Computed values

Task: estimate the rVV10 result for Li2HfI6 [R-3].
Answer: unit-cell volume (hexagonal axes) 916.3 Å³, number of formula units Z 3 and volume per atom 33.94 Å³

Task: estimate the PET-OMat-S (machine-learned potential) result for LaNiO2 [P4/mmm].
Answer: unit-cell volume 53.79 Å³ and number of formula units Z 1

Task: estimate the rSCAN result for Sc7In [Fm-3m].
Answer: unit-cell volume 772.3 Å³ and number of formula units Z 4

Task: estimate the r2SCAN+rVV10 result for rhombohedral W₂Te₃S [R3m, rhombohedral].
Answer: unit-cell volume (hexagonal axes) 868.0 Å³ and number of formula units Z 6

Task: estimate the mBEEF result for rhombohedral SrSn₂Sb₂ [R3̄m, rhombohedral].
Answer: unit-cell volume (hexagonal axes) 486.0 Å³ and number of atoms in the cell 15

Task: estimate the CHGNet 0.3.0 (machine-learned potential) result for monoclinic CoNiCu₄Al₄ [Cm, monoclinic].
Answer: unit-cell volume 265.7 Å³, number of formula units Z 2 and volume per atom 13.29 Å³

Q: What does r2SCAN+rVV10 give for P4O7 [P21/c]?
A: The unit-cell volume (Z = 4) is 609.0 Å³.

Q: What does BEEF-vdW give for Ta3CuAu2Zn6 [Cmmm]?
A: The unit-cell volume (24 atoms) is 383.8 Å³ and the volume per atom is 15.99 Å³.

Task: estimate the DFT (PBEsol) result for orthorhombic Ir₂Pt [Cmcm, orthorhombic].
Answer: unit-cell volume 172.4 Å³ and number of formula units Z 4

Q: What does SCAN+rVV10 give for tetragonal Ta₂Co [I4/mcm, tetragonal]?
A: The unit-cell volume (12 atoms) is 179.3 Å³ and the volume per atom is 14.94 Å³.

Q: What does PET-MAD-S 1.6 (machine-learned potential) give for Ga3As2Sb [P31m]?
A: The unit-cell volume is 297.3 Å³ and the number of atoms in the cell is 12.

Task: estimate the DFT (PBEsol) result for LiCuO2 [R-3m].
Answer: unit-cell volume (hexagonal axes, 12 atoms) 103.0 Å³

Task: estimate the r2SCAN+U result for triclinic AgNi(SO₄)₂ [P1̄, triclinic].
Answer: unit-cell volume (Z = 1) 145.4 Å³

Task: estimate the hybrid DFT (HSE06) result for orthorhombic LiO [Cmce, orthorhombic].
Answer: unit-cell volume (16 atoms) 139.0 Å³

Q: What does hybrid DFT (HSE06) give for tetragonal Mn₂Co₄In₃Ga₃ [I4/mmm, tetragonal] (remark: doubtful)?
A: The unit-cell volume is 389.1 Å³, the number of formula units Z is 2 and the volume per atom is 16.21 Å³.

Task: estimate the DFT (PBEsol) result for trigonal Li₂NdTe₂ [P3̄m1, trigonal].
Answer: unit-cell volume 383.9 Å³ and number of formula units Z 3

Task: estimate the DFT-LDA result for tetragonal BaCu₂O₂ [I4₁/amd, tetragonal].
Answer: unit-cell volume 310.5 Å³ and number of atoms in the cell 20

Task: estimate the DFT (PBEsol) result for tetragonal PtAgCu₂ [I4̄m2, tetragonal].
Answer: unit-cell volume 109.4 Å³ and number of atoms in the cell 8

Task: estimate the DFT (PBE) result for orthorhombic FeIrP [Amm2, orthorhombic].
Answer: unit-cell volume (Z = 6) 230.9 Å³ and volume per atom 12.83 Å³

Q: What does revPBE+D3 give for cubic GdPd₃ [Pm3̄m, cubic]?
A: The unit-cell volume is 66.88 Å³, the number of formula units Z is 1 and the volume per atom is 16.72 Å³.

Task: estimate the DFT (PBEsol) result for NaLi3Sr2Se4 [Cm].
Answer: unit-cell volume 476.2 Å³ and number of atoms in the cell 20

Task: estimate the DFT (PBE) result for chalcopyrite CuTlSe₂.
Answer: unit-cell volume (Z = 4) 427.6 Å³

Q: What does MACE-MPA-0 (machine-learned potential) give for orthorhombic Cd₂SnO₄?
A: The unit-cell volume (Z = 2) is 184.8 Å³.

Q: What does DFT (r2SCAN) give for monoclinic Mn₃Au₇ [C2/m, monoclinic]?
A: The unit-cell volume (Z = 2) is 338.2 Å³ and the volume per atom is 16.91 Å³.